Compound; Space group; System; Theory; Resistivity from phonons at 300 K (in the basal plane) [μΩ cm]; Resistivity from phonons at 300 K (along c) [μΩ cm]; Electron-phonon coupling constant λ; Electrons' mean free path at 300 K [nm]
Pt2Zn2Si; P-3m1; on the lattice of Pt2Zn2Ge; PBEsol; 11.72; 21.93; 0.458; 8.238
Ni₂PdPtSi₂; P4mm; uniaxial strain ∥ [001]: +1.6%, transverse dimensions constant; PBEsol; 12.18; 15.70; 0.136; 22.15
CoPdSn₂; P3̄m1; -; r2SCAN; 8.601; 30.50; 0.364; 8.761
Ni₂Si₂V; P4/mbm; -; r2SCAN; 55.53; 26.47; 0.429; 4.704
Ni₂Si₂Zr; I4/mmm; +1.5% strain applied along the [001] axis; PBEsol; 15.63; 8.664; 0.270; 8.679
AuC₂Nb₄S; P6̄m2; -; r2SCAN; 38.92; 76.08; 0.538; 4.108
Co₆TaTi; P4/mmm; -; r2SCAN; 11.69; 12.89; 0.205; 10.02
CuPtRh₂; I4/mmm; using the IrRh₂Pt cell parameters; PBEsol; 11.94; 30.44; 0.248; 7.988
AsTeY₂; R3̄m; using the Y₂PTe cell parameters; PBEsol; 16.10; 31.18; 0.261; 10.19
Ag₃Al₂TaTi₄; P4mm; -; r2SCAN; 32.16; 124.0; 0.586; 2.750